crystal & space group & functional & site moments (Co) [μB] \\
\hline
Mn₅Co & P4/mmm & r2SCAN & 1.73 \\